DFT results

1. LaTiO (space group P4/nmm): r2SCAN meta-GGA cell volume 107.6 Å³, number of atoms in the cell 6
2. Tb2GeTe (space group R-3m): r2SCAN+rVV10 cell volume (hexagonal axes) 330.5 Å³, number of formula units Z 3
3. vacancy-ordered double perovskite cesium tin(IV) chloride: DFT (PBE) cell volume (Z = 4) 1246 Å³, volume per atom 34.60 Å³
4. Ga2 Pt2 Sc1 Sr1 (space group No. 164): PET-MAD-S 1.6 (machine-learned potential) cell volume 124.0 Å³, number of atoms in the cell 6
5. phosphoryl bromide (POBr$_3$) (space group No. 62): r2SCAN+rVV10 cell volume (Z = 4) 545.0 Å³
6. Sc2 Se2 Te1 (space group No. 71): r2SCAN meta-GGA cell volume 270.5 Å³, number of atoms in the cell 10, volume per atom 27.05 Å³
7. B2 Lu1 O6 Sc1 (space group No. 148): DFT (PBE) cell volume (hexagonal axes, Z = 3) 327.0 Å³
8. Mg5 Te6 Zn1 (space group No. 162): DFT (PBEsol) cell volume (Z = 1) 303.7 Å³, volume per atom 25.31 Å³